DFT results

GGA-PBEsol predicts that rhombohedral SrLa$_{2}$SnO$_{6}$ (R$\bar{3}$, no. 148) has a C$_{13}$ of 39.37 GPa, a C$_{33}$ of 137.9 GPa, a C$_{44}$ of 38.20 GPa, a VRH Poisson's ratio of 0.284, a longitudinal wave speed c$_{L}$ in a polycrystal of 5.059 km s⁻¹ and a polycrystalline transverse sound velocity of 2.777 km s⁻¹.
HSE06 hybrid DFT gives VZnAl2 (I-4m2) a C$_{13}$ of 56.45 GPa, a C$_{33}$ of 239.9 GPa, a C$_{44}$ of 94.75 GPa, a VRH Poisson's ratio of 0.233, a longitudinal wave speed c$_{L}$ in a polycrystal of 6.862 km s⁻¹ and a polycrystalline transverse sound velocity of 4.048 km s⁻¹.
GGA-PBEsol predicts that trigonal InGa$_{5}$P$_{4}$As$_{2}$ (P3m1, no. 156) has a C$_{13}$ of 37.33 GPa, a C$_{33}$ of 157.0 GPa, a C$_{44}$ of 38.52 GPa, a VRH Poisson's ratio of 0.253, a hardness (Vickers, empirical estimate) of 6.690 GPa and a longitudinal wave speed c$_{L}$ in a polycrystal of 5.349 km s⁻¹.
GGA-PBEsol gives trigonal Pb$_{2}$CdS$_{2}$Se (P$\bar{3}$m1, no. 164) a C$_{13}$ of 50.73 GPa, a C$_{33}$ of 91.20 GPa, a C$_{44}$ of 32.81 GPa, a VRH Poisson's ratio of 0.330, a longitudinal wave speed c$_{L}$ in a polycrystal of 3.582 km s⁻¹ and a polycrystalline transverse sound velocity of 1.806 km s⁻¹.